| Compound | Symmetry | Case | Theory | Remark | Result |
|---|---|---|---|---|---|
| BCaIr | #64 | - | r2SCAN | - | cell volume per atom 18.0 Å3/atom |
| Ga4MgO7 | #15 | substitutional Dy on the Mg site (Dy_Mg), at the allowed chemical potentials that minimize its formation energy | r2SCAN with HSE06 band edges | - | E_form (E_F at midgap) -0.76 eV |
| NH4NO3 | P-421m | - | r2SCAN+rVV10 | - | average partial charge on nitrogen by Bader partitioning -0.13 e; average partial charge on hydrogen by Bader partitioning 0.51 e; average partial charge on oxygen by Bader partitioning -0.59 e |
| AsCuGeZr | #129 | - | r2SCAN | - | electric field gradient (EFG) V_zz at zirconium nuclei -0.11 ×10²¹ V/m²; zirconium electric field gradient (EFG) asymmetry parameter 0.00; magnitude of e²qQ/h at the Zr site 0.466 MHz; maximum zirconium nuclear quadrupole resonance (NQR) frequency 0.140 MHz; electric field gradient (EFG) V_zz at copper nuclei 0.77 ×10²¹ V/m²; copper electric field gradient (EFG) asymmetry parameter 0.00 |
| Tl2HgNpBr8 | P2/m | - | HSE06 | - | calculated energy band gap 2.32 eV |
| silver tetrafluoroaurate (AgAuF4) | #140 | - | r2SCAN with spin–orbit coupling | The undoped crystal's own electrons and holes change the coefficient by 10 μV/K or more up to 10¹⁹ per cm³ at 900 K, and the second set's often at heavier doping and lower temperature too. Those values hang on the gap, and on giving electrons and holes the same relaxation time. r2SCAN usually makes a gap too narrow. HSE06 gives these bands a gap of 2.66 eV; The holes are so heavy that they may hop rather than move in bands, which the calculation assumes | undoped thermopower S at 600 K with relaxation time inversely proportional to the DOS -956 μV/K; undoped thermopower S at 900 K with relaxation time inversely proportional to the DOS -634 μV/K |
| Nb4Ni4Si7 | I4/mmm | - | r2SCAN | - | bulk modulus B 211 GPa |
| In5Ni | #123 | - | LDA | - | density of states N(E) averaged over approximately E_F ± 0.2 eV 0.545 states/eV per atom |
| Ca2O4Ti | #62 | evaluated at temperature T = 300 K | r2SCAN | - | cutoff frequency for 50% of the phonon heat transport 71 cm⁻¹; cutoff frequency for 90% of the phonon heat transport 171 cm⁻¹ |
| ZnInPSe | R3m | - | BLYP | - | Θ_D (elastic) 264.4 K |
| MoTa4Ti | #12 | - | EAM (force field) | - | cell volume per atom 17.5 Å3/atom |
| Td-tantalum iridium telluride | - | - | r2SCAN+rVV10 | - | cell volume per atom 26.7 Å3/atom |
| hexagonal La2O3 | P-3m1 | Sr on La's site next to Sr on La's site | HSE06 | - | binding energy of the complex (energy cost of separating the pair) for Fermi energy at mid-gap -0.09 eV; binding energy of the complex (energy cost of separating the pair) for Fermi energy at the conduction band edge -0.09 eV |
| MnS8Ti3 | #166 | - | r2SCAN+rVV10 | - | Mn-3d N(E_F) per eV per Mn atom 0.031; Ti-3d N(E_F) per eV per Ti atom 0.037; S-3p N(E_F) per eV per S atom 0.012 |
| FeSi-type ruthenium monosilicide | #198 | - | r2SCAN with spin–orbit coupling | - | valence-band spin splitting 87 meV; conduction-band spin splitting 59 meV |
| Cd6FeO8 | #139 | - | r2SCAN | the magnetic order is undecided | total magnetic moment per atom 0.00 μ_B/atom |
| CaCu7O12 | #204 | - | HSE06 | - | calculated energy band gap 0.00 eV |
| AcCl4La3O4 | #25 | - | r2SCAN+U ΔSCF, scaled to measurement | - | predicted lowest Ce³⁺ 4f → 5d excitation energy 3.89 eV |
| Co2WGa | P4/mmm | - | r2SCAN | The state that began with all its spins parallel has lost its moments, and lies 71 meV per spin above this order in r2SCAN, which is far less than parallel spins do in the model. So its spins don't follow the model, and none of these values can be relied on | avg. spin mag. moment per Co (own + induced) 1.09 μ_B |
| Dy2O2(SO4) | C2/c | - | r2SCAN | without LO-TO splitting | highest Γ-point phonon frequency 1178 cm⁻¹ |
| F18InSb3 | #165 | - | r2SCAN+rVV10 | - | mean vibrational wavenumber of the In sublattice 176 cm⁻¹; mean vibrational wavenumber of the Sb sublattice 237 cm⁻¹; mean vibrational wavenumber of the F sublattice 327 cm⁻¹ |
| SixW1−xC (x = 0.967) | #216 | chemically disordered alloy | r2SCAN | - | ΔE_mix 47.7 meV/atom; regular solution parameter Ω 2.963 eV per shared site; total spin moment per atom 0.03 μ_B/atom; crystal density 3.59 g/cm^3; departure of the cell volume from Vegard's law (positive if larger) 0.5 % |
| CrS4Y2 | #29 | - | r2SCAN | - | ΔE to next VB (same spin) 0.00 eV |
| K3NdDy2Se6 | C2/m | - | r2SCAN+rVV10 | - | enthalpy of formation -2.05 eV/atom |
| TiSiO4 | F-43m | interstitial O, in the growth that favours it most | r2SCAN with HSE06 band edges | - | E_form (E_F at midgap) 2.55 eV |
| O3SSn | #11 | - | LDA | - | enthalpy of formation -1.60 eV/atom |
| Sr2YNbO6 | Fm-3m | - | r2SCAN | - | distance between the nearest niobium and oxygen atoms 1.98 Å; distance between the nearest yttrium and oxygen atoms 2.19 Å; distance between the nearest strontium and oxygen atoms 2.95 Å |
| P63mc GaN(10-10) on I41/amd TaBO4(100), fit 2 | - | - | r2SCAN+rVV10 | - | work of separation (WoS) 0.965 J/m2; shortest interfacial contact distance 1.92 Å; interface dipole potential -0.362 eV |
| thallium aluminum molybdate (TlAlMo2O8) | #164 | neutral Ar interstitial (Ar_i), pure-element reservoirs, 36-atom supercell | AM05 | doubtful: it includes the strain energy of another functional's geometry | E_f 1.26 eV |
| Ag4F5Li | #79 | - | r2SCAN+rVV10 | - | shear modulus μ 18 GPa; elastic modulus 49 GPa |
| S7SeSn3Ti | #160 | - | r2SCAN | - | electron effective mass 0.58 m_0 |
| Co4Y5Zr4 | #87 | - | r2SCAN with spin–orbit coupling | - | m_orb(Co) for M ∥ c 0.058 μ_B; orbital moment of Co for a-axis magnetisation 0.055 μ_B |